Computed values

| crystal | space group | system | functional | lattice thermal conductivity within one 100 nm grain (a) [W/(m K)] | lattice thermal conductivity within one 100 nm grain (b) [W/(m K)] | lattice thermal conductivity within one 100 nm grain (c) [W/(m K)] |
|---|---|---|---|---|---|---|
| Ga2Sr2S5 | Pbca | calculated at 300 K | r2SCAN meta-GGA | 1.1 | 0.96 | 1.2 |
| double perovskite TaYSr2O6 | - | calculated at 600 K | r2SCAN meta-GGA | 1.6 | 1.6 | 1.7 |